Within r2SCAN with HSE06 band edges, F on O's site in Ga7AlO12 (P-1) (site 2i at 0.45 0.22 0.44, in the growth that favours it most) is found to have a formation energy with Fermi level at valence band top (charge +1) of -2.70 eV, a formation energy with Fermi level at valence band top (charge 0) of 1.65 eV and a formation energy with Fermi level at valence band top (charge -1) of 6.80 eV.
monoclinic Ga<sub>2</sub>S<sub>2</sub>Se (Cc) was studied in r2SCAN meta-GGA, where its vibrational free energy (50 K) equals 37 meV/atom, its vibrational free energy (100 K) equals 34 meV/atom, its vibrational free energy (200 K) equals 16 meV/atom, its vibrational free energy (298 K) equals -11 meV/atom, its vibrational free energy (600 K) equals -137 meV/atom and its vibrational free energy (1000 K) equals -363 meV/atom.
Within r2SCAN with HSE06 band edges, an AuCu/InGaP<sub>2</sub>(110) Schottky junction (remark: this method failed its lab check) is found to have an electron barrier of 1.05 eV and a hole barrier of 0.68 eV.
trigonal Mn<sub>2</sub>Rh<sub>3</sub>Sb (P-3m1) (+3% biaxial strain in the (0001) plane) was studied in PET-OMat-S (machine-learned potential), where its energy relative to the unstrained cell equals 24.50 meV/atom and its mean in-plane stress, positive in tension equals 8.275 GPa.
orthorhombic Ba<sub>3</sub>Ca<sub>3</sub>Mo<sub>2</sub>N<sub>8</sub> (P2<sub>1</sub>2<sub>1</sub>2<sub>1</sub>) was studied in r2SCAN meta-GGA, where its shear modulus equals 31.9 GPa, its Young's modulus equals 82.6 GPa, its Poisson ratio equals 0.30, its density equals 4.76 g/cm³, its hydrostatic bulk modulus equals 67.6 GPa and its universal anisotropy index equals 0.57.
orthorhombic Al<sub>2</sub>AsP<sub>2</sub>SbTl<sub>2</sub> (Pmm2) (1 + 1 superlattice) was studied in MS2 (remark: doubtful: it includes the strain energy of another functional's geometry), where its formation energy equals -0.10 eV/atom.
Within r2SCAN+U, CuBe4O5 (P-4m2) is found to have a density of 3.94 g/cm³ and an energy above competing phases of 23 meV/atom.
Within HSE06, as a correction to r2SCAN+rVV10, the monoclinic BiO<sub>4</sub>Sc(101) surface (P2/c) (remark: about 1.3 eV less on a face of like energy) is found to have a surface ionisation energy by HSE06 of 8.01 eV and a surface electron affinity by HSE06 at the most stable face of 5.38 eV.
Within r2SCAN + spin-orbit coupling, holes in K2P3 (Fmmm) (remark: The undoped crystal's own electrons and holes change the coefficient by 10 μV/K or more up to 10¹⁸ per cm³ at 900 K, and the second set's often at heavier doping and lower temperature too. Those values hang on the gap, and on giving electrons and holes the same relaxation time. r2SCAN usually makes a gap too narrow. HSE06 gives these bands a gap of 1.28 eV) is found to have a highest power factor over relaxation time (300 K) of 4.4 ×10¹⁰ W/(m K² s), a highest power factor over relaxation time (600 K) of 11 ×10¹⁰ W/(m K² s) and a highest power factor over relaxation time (900 K) of 17 ×10¹⁰ W/(m K² s).
Within r2SCAN+rVV10, NbSb<sub>2</sub>(001) (C2/m) deposited on CuAl(11-2) (C2/m) is found to have a work of separation of 2.60 J/m², a shortest distance across of 2.55 Å and a contact potential of -0.62 eV.
Within r2SCAN+rVV10, triclinic C<sub>26</sub>H<sub>34</sub>Ag<sub>2</sub>N<sub>10</sub>O<sub>6</sub> (P-1) is found to have a formation energy of -0.25 eV/atom.
Within r2SCAN meta-GGA, Mg5NiAu4 (P4/mmm) is found to have a states at Fermi level with spin-orbit coupling of 0.31 per eV per atom.